First-principles data

r2SCAN+rVV10 gives C₈H₂₄Ge₄MnN₂S₁₀ (I4̄, no. 82) an in-plane (ab) hole effective mass of 9.2 m₀. r2SCAN+rVV10 predicts that UOCl₄ (I4/m, no. 87) has an in-plane (ab) hole effective mass of 2.8 m₀ and a hole effective mass along c of 3.2 m₀. r2SCAN+rVV10 predicts that C6H5FN2O (P21/c) has a hole mass mh at 17 degrees from [101] of 1.8 m₀, a m* of holes at 24° from the normal to (100) of 5.2 m₀ and a hole effective mass along the b axis of 10 m₀. r2SCAN+U gives V₂In₂O₇ (Cm, no. 8) a hole effective mass at 22° from the a axis of 1.3 m₀, a hole effective mass along the b axis of 2.1 m₀ and a hole effective mass at 22° from the normal to the ab plane of 6.5 m₀. r2SCAN+rVV10 gives C₁₃H₁₀N₄O (P1̄, no. 2) a m* of holes at 8° from the normal to (100) of 39 m₀ and a hole effective mass at 17° from the normal to the ac plane of 47 m₀. DFT (r2SCAN) gives Ag₂SrBaTe₂F₂ (P4mm, no. 99) an in-plane (ab) hole effective mass of 0.47 m₀ and a hole effective mass along c of 46 m₀. DFT (r2SCAN) predicts that OsGd₆O₁₂ (R3̄, no. 148) has an in-plane (ab) hole effective mass of 4.2 m₀ and a hole effective mass along c of 5.8 m₀. DFT (r2SCAN) predicts that PuMn₃Li₂S₆ (C2/m, no. 12) has a hole mass mh at 2 degrees from [101] of 0.87 m₀, a hole effective mass along the b axis of 3.0 m₀ and a hole mass mh at 2 degrees from [101̄] of 3.4 m₀. r2SCAN+rVV10 predicts that C₂H₅N₄O₃PZn (P2₁/c, no. 14) has a hole effective mass at 8° from the a axis of 13 m₀, a hole effective mass along the b axis of 31 m₀ and a hole effective mass at 8° from the normal to the ab plane of 36 m₀. DFT (r2SCAN) gives BeK₂Si₄O₁₀ (P2₁/c, no. 14) a hole effective mass at 11° from the a axis of 16 m₀, a hole effective mass at 11° from the normal to the ab plane of 22 m₀ and a hole effective mass along the b axis of 46 m₀. r2SCAN+rVV10 gives C8H12N2O4S2Zn (P21) a hole effective mass along the b axis of 1.8 m₀. r2SCAN+rVV10 gives C10H17NO3 (P21) a hole effective mass along a of 3.5 m₀ and a hole effective mass along the b axis of 37 m₀. DFT (r2SCAN) gives ZnNa₂GeO₄ (Pc, no. 7) a hole effective mass at 3° from the c axis of 5.4 m₀, a hole effective mass along the b axis of 6.5 m₀ and a m* of holes at 3° from the normal to (100) of 22 m₀. DFT (r2SCAN) predicts that Rb4H4Te2O10·10H2O (P-1) has a m* of holes at 12° from the normal to (100) of 37 m₀. DFT (r2SCAN) predicts that Sr₂CmO₄ (Pbam, no. 55) has a hole effective mass along c of 2.0 m₀ and a hole effective mass along a of 2.9 m₀. DFT (r2SCAN) predicts that La2SnO2Se3 (Pnma) has a hole effective mass along a of 1.4 m₀, a hole effective mass along c of 1.4 m₀ and a hole effective mass along the b axis of 1.4 m₀.